Computed values

C_N (next to 6 Nb) in TiNb2N3 (No. 187) (on 1 of 12 sublattice sites) was studied in optB88-vdW (remark: doubtful: it includes the strain energy of another functional's geometry), where its ΔE_sub equals 2.2 eV. Within r²SCAN+D3(BJ)-ATM, Se_As in Sr2SbSnAs (No. 2) (on 1 of 6 sublattice sites) (remark: doubtful: it includes the strain energy of another functional's geometry) is found to have a ΔE_sub of -0.9 eV. Within r²SCAN+D3(BJ)+SOC, P_Ge (site 2 of 5) in Sn2Ge5 (No. 2) (on 1 of 20 sublattice sites) (remark: doubtful: it includes the strain energy of another functional's geometry) is found to have a ΔE_sub of 0.6 eV. Within GGA-PBEsol, S substituting for N (next to 3 Mo and 2 Zr) in ZrMoN2 (P-6m2) (1 in 16) is found to have a ΔE_sub of 1.1 eV.